r2SCAN, for the best-conducting or the mean polarisation gives trigonal Sc2HCl2 [P-3m1, #164] (remark: above a zero of ε1 at 0.58 eV that is too damped to count) a lowest plasmon energy (best-conducting or mean polarization) of 2.64 eV.
PBEsol, for the best-conducting or the mean polarisation predicts that monoclinic Sc7O2N5 [C2/m, #12] (wavelength: 633, thickness: 10) has a lowest plasmon energy (best-conducting or mean polarization) of 1.87 eV.
r2SCAN, for the best-conducting or the mean polarisation predicts that orthorhombic Cu2SCl [Pmn2_1, #31] has a lowest plasmon energy (best-conducting or mean polarization) of 1.80 eV.